Calculations on H₃ILiN (Cmc2₁, orthorhombic) with r2SCAN+rVV10 yield a Li-projected mean phonon frequency of 311 cm^-1, a N-projected mean phonon frequency of 487 cm^-1, a H-projected mean phonon frequency of 1661 cm^-1 and an I-projected mean phonon frequency of 57 cm^-1. Calculations on BiO₃Y (Pnma, orthorhombic) with r²SCAN yield an Y-projected mean phonon frequency of 183 cm^-1, a Bi-projected mean phonon frequency of 107 cm^-1 and an O-projected mean phonon frequency of 352 cm^-1. With r2SCAN+rVV10, we obtain for MnPt₃Se₈ (R3̄m, rhombohedral) a ⟨ωph⟩ of 164 cm^-1, a Debye temperature ΘD based on the mean phonon frequency ⟨ω⟩ of 315 K, a largest phonon band gap of 22 cm^-1, a zero-point energy (ZPE) of 30.6 meV atom⁻¹ and a cv at 298 K of 0.222 J g⁻¹ K⁻¹.